Simulation summary

Calculations on Pd8SbP2 (space group C2/m) (+0.75% biaxial strain in the (100) plane) with r2SCAN yield a longest distance from Pd to its first shell of neighbours of 2.499 Å and a strain normal to the (100) plane of -0.769 %.